First-principles data

When HfNb3Al2C2 (hafnium niobium aluminum carbide) (#156) is calculated with r2SCAN meta-GGA, the C 2p orbital occupancy per atom is 3.2 and the EF-referenced center of mass of the occupied C 2p partial DOS is -4.41 eV.

When a substitutional Pd impurity at the Si site in Si-N-O glass (40 at.% N and 20 at.% O, balance Si) (avg. over sites) is calculated with HSE06 hybrid DFT (remark: this method failed its lab check in oxides; a learned potential made the glass), the donor ionization energy (+1/0) is 4.24 eV, the acceptor ionization energy (0/-1) is 1.34 eV, the (0/-1) charge transition level below the CBM is 3.35 eV, the (-1/-2) charge transition level above the VBM is 2.13 eV and the (-1/-2) charge transition level below the CBM is 2.55 eV.